At the DFT (r2SCAN) level, trigonal calcium magnesium nitride (P-3m1) shows a wavenumber of the lowest-lying optical phonon at the Brillouin zone centre (negative if imaginary) of 188.9 cm-1.

At the r2SCAN+U level, beta-sodium ferrite shows a calculated density of 3.39 g cm⁻³ and an energy above the lowest-energy combination of other phases of -93 meV atom⁻¹. Experiment gives NaFeO2 (Pna21) a density of 3.36 g/cm³ (β, orthorhombic, calculated from X-ray cell).

According to r2SCAN+rVV10, monoclinic Ca4PbO5 (C2/m) has a calculated density of 5.15 g cm⁻³, an energy above the lowest-energy combination of other phases of 57 meV atom⁻¹ and a crystal binding energy relative to isolated atoms of 5.44 eV atom⁻¹.

At the hybrid DFT (HSE06) level, orthorhombic ErAsTe (Pnma) (remark: 4f levels left out) shows a calculated electronic band gap of 0.54 eV.